1. ClNU in P4/nmm, calculated at 300 K: DFT (r2SCAN) median speed of heat-carrying phonons along the highest-κ direction 2.2 km s⁻¹, median phonon lifetime (heat-carrying modes, κ_max direction) 5.2 ps
2. Te3Th in P2_1/m, calculated at 600 K: r2SCAN+rVV10 median speed of heat-carrying phonons along the highest-κ direction 1.2 km s⁻¹, median phonon lifetime (heat-carrying modes, κ_max direction) 9.0 ps
3. ScIn3S6 in P21/m, at 300 K: DFT (r2SCAN) median speed of heat-carrying phonons along the highest-κ direction 1.5 km s⁻¹, median phonon lifetime (heat-carrying modes, κ_max direction) 2.7 ps
4. I3Mo in P6_3/mcm, calculated at 300 K: r2SCAN+U+rVV10 median speed of heat-carrying phonons along the highest-κ direction 2.0 km s⁻¹, median phonon lifetime (heat-carrying modes, κ_max direction) 12 ps
5. C2H13B11KNO in C2/m, calculated at 300 K: r2SCAN+rVV10 median group velocity of heat-carrying phonons 2.2 km s⁻¹
6. AgCu(SeO4)2 in P-1, at 300 K: DFT (r2SCAN) median speed of heat-carrying phonons along the highest-κ direction 2.1 km s⁻¹, median phonon lifetime (heat-carrying modes, κ_max direction) 6.8 ps
7. BaCo4O12Sb2 in I4/m, calculated at 300 K: r2SCAN+U median speed of heat-carrying phonons along the highest-κ direction 2.4 km s⁻¹, median phonon lifetime (heat-carrying modes, κ_max direction) 12 ps
8. GaS3Sc in Pnma, calculated at 600 K: DFT (r2SCAN) κ-weighted median phonon group velocity for transport along the least conductive direction 2.0 km s⁻¹, τ_median of heat carriers along the axis of smallest κ 30 ps